Calculated properties

1. NaSc₂LiO₄ [C2/m, #12]: WC unit cell volume (16 atoms) 175.5 Å³, volume per atom 10.97 Å³
2. Cu₂SnGeP₄ [I4̄, #82]: r2SCAN volume of the conventional unit cell 316.5 Å³, number of atoms in the cell 16
3. NaGaCl4 [P212121]: r2SCAN+rVV10 unit cell volume (Z = 4) 596.2 Å³
4. HfZrS₆ [Pm, #6]: r2SCAN+rVV10 unit cell volume 165.4 Å³, number of formula units Z 1
5. h-BN [P6₃/mmc, #194]: GFN1-xTB (tight binding) conventional cell volume (Z = 2) 37.26 Å³, volume per atom 9.316 Å³
6. RbKNaFeF₆ [F4̄3m, #216]: r2SCAN+U unit cell volume 586.8 Å³, number of formula units Z 4
7. Heusler TmPd₂In: PBE conventional cell volume (Z = 4) 306.6 Å³
8. cubic CsPbCl₃ [Pm3̄m, #221]: PET-OMat-S (machine-learned potential) conventional cell volume 188.6 Å³, number of formula units Z 1
9. CuPO₃F·2H₂O [P2₁/c, #14]: r2SCAN+U+rVV10 unit cell volume (Z = 4) 480.5 Å³
10. Cs₂Sn₂O₃ [Pnma, #62]: r2SCAN volume of the conventional unit cell 777.3 Å³, number of formula units Z 4, volume per atom 27.76 Å³
11. NaAl2BiO6 [R3]: LDA volume of the conventional unit cell (hexagonal axes, Z = 3) 306.0 Å³
12. YLu₂F₃Br₆ [C2/m, #12]: PET-MAD-S 1.6+D3(BJ) (machine-learned potential) unit-cell volume (24 atoms) 658.9 Å³